Computed values

baddeleyite-type hafnium oxide, Si–Ta complex (Si_Hf–Ta_Hf) | hybrid DFT (HSE06) | Eb (Fermi level at the host's own trapped hole's level, > 0 is attractive): 0.11 eV | Eb (EF at midgap, > 0 is attractive): 0.38 eV | Eb (neutral pair from neutral constituents, > 0 is attractive): 0.27 eV
monoclinic gallium oxide, Be–Be complex (Be_Ga–Be_Ga) | DFT (r2SCAN) (remark: the host may rearrange around Be_Ga–Be_Ga(+1)) | Eb (Be_Ga[0] + Be_Ga[+] -> (Be_Ga-Be_Ga)[+], > 0 is attractive): 0.26 eV
monoclinic zirconia, C–vacancy complex (C_O–Vac_O) | DFT (r2SCAN) | Eb (C_O[2−] + Vac_O[2+] -> (C_O-Vac_O)[0], > 0 is attractive): 1.67 eV | Eb (C_O[2−] + Vac_O[+] -> (C_O-Vac_O)[−], > 0 is attractive): 0.94 eV | Eb (C_O[2−] + Vac_O[0] -> (C_O-Vac_O)[2−], > 0 is attractive): 0.28 eV
ordered Hf0.5Zr0.5O2 in Pc, Sr–H complex (Sr_Hf–H_i), an ordered alloy | DFT (r2SCAN) (remark: the host may rearrange around Sr_Hf–H_i(+1)) | Eb (Sr_Hf[0] + H_i[+] -> (Sr_Hf-H_i)[+], > 0 is attractive): 0.28 eV